At the hybrid DFT (HSE06) level, monoclinic Li3Sc2(PO4)3 shows a computed band gap of 6.98 eV.

At the hybrid DFT (HSE06) level, I2BrCl (Cmc21) shows a computed band gap of 2.62 eV.

At the HSE12s level, PdCu5Sn2 intermetallic (Pmm2) shows a computed band gap of 0.00 eV.

According to r²SCAN+rVV10, Sr2Zn3Al5 intermetallic (P-4m2) has a computed band gap of 0.00 eV.

According to optB86b-vdW, the (100) surface of La2Rh2Pd (P4/mbm) (11.0 Å film) has a computed band gap of 0.00 eV.

At the HISS+SOC level, the cesium zinc phosphide Cs4ZnP2 (R-3m) ((0001) in-plane biaxial strain of -1.6%) shows a computed band gap of 1.79 eV.

At the hybrid DFT (HSE06) level, Ba4La2RuSbO12 (C2/m) shows a computed band gap of 2.84 eV.

At the DFT-PBEsol level, the iridium selenide IrSe2 (Pnma) shows a computed band gap of 0.08 eV. When it is measured, the optical gap is 1.0 eV (300 K, direct, approximate).